Simulation summary

[r2SCAN+SOC] Nb2HfN [P4/nmm, tetragonal]: cell volume V = 120.6 Å³, number of formula units Z = 2
[r2SCAN] HfGeO4 [I4_1/a, tetragonal]: cell volume V (24 atoms) = 247.7 Å³
[r2SCAN+U] Ni2RbF6 [Fd-3m, cubic]: unit cell volume (72 atoms) = 1020 Å³, volume per atom = 14.17 Å³
[MACE-MPA-0+D3(BJ) (machine-learned potential)] SnCuO2 [C2/m, monoclinic]: unit cell volume (16 atoms) = 280.6 Å³, volume per atom = 17.54 Å³
[r2SCAN+rVV10] LaIn2Bi2 [Cmcm]: unit cell volume (20 atoms) = 592.8 Å³
[r2SCAN] PbSrCs2F6 [R-3, rhombohedral]: cell volume V (hexagonal axes) = 656.1 Å³, number of atoms in the cell = 30
[revPBE] rock-salt HfC [Fm-3m]: volume of the conventional unit cell = 101.8 Å³, number of formula units Z = 4
[r2SCAN+U] ScCoMgCu4Cs4F24 [P2/m, monoclinic]: unit cell volume = 550.9 Å³, number of atoms in the cell = 35
[PBEsol] TaNbS5 [C2]: unit cell volume (Z = 4) = 567.7 Å³
[r2SCAN] LaVNiP2 [I-4m2]: cell volume V = 174.0 Å³, number of formula units Z = 2
[r2SCAN] Mg2ScSn [P4/mmm]: cell volume V (Z = 1) = 86.69 Å³
[r2SCAN] Ga-III [I4/mmm]: cell volume V = 35.75 Å³, number of atoms in the cell = 2, volume per atom = 17.87 Å³
[r2SCAN] Sc2Pd3Au4 [C2/m]: unit cell volume = 303.7 Å³, number of formula units Z = 2
[r2SCAN] GaGd3S6 [Cmc2_1, orthorhombic]: unit cell volume = 940.0 Å³, number of formula units Z = 4
[r2SCAN+rVV10] Eu2SiO4 [C222_1, orthorhombic]: cell volume V (28 atoms) = 397.6 Å³, volume per atom = 14.20 Å³
[r2SCAN] NbTi2GeSi5 [C2, monoclinic]: volume of the conventional unit cell (18 atoms) = 260.4 Å³